First-principles data

## K1 Np2 Te6 Tl3 (C2/m)
r²SCAN+rVV10 results
net magnetic moment μ: 0.0 μ_B/atom

## haydeeite (Cu3Mg(OH)6Cl2)
r²SCAN+rVV10 results
net magnetic moment μ: 0.2 μ_B/atom

## Pt2 Sb3 Te1 (Pc)
r²SCAN+rVV10 results
net magnetic moment μ: 0.0 μ_B/atom

## Ba3MgSn3 (C2/m)
r2SCAN meta-GGA results
net magnetic moment μ: 0.0 μ_B/atom

## Cl2 Cr1 F1 (C2/m)
r²SCAN+rVV10 results
remark: the magnetic order is undecided
net magnetic moment μ: 0.8 μ_B/atom

## Ca5 Nb3 O12 (P-1)
r2SCAN meta-GGA results
net magnetic moment μ: 0.0 μ_B/atom

## Fe1 Hf3 Zn2 (Cmmm)
r2SCAN meta-GGA results
net magnetic moment μ: 0.0 μ_B/atom

## Ca2 F3 P1 Sn1 (Pmmn)
r2SCAN meta-GGA results
net magnetic moment μ: 0.0 μ_B/atom